Ga2PSb [R-3m]
functional: GGA-PBE
cell volume (hexagonal axes): 248.4 Å³
number of formula units Z: 3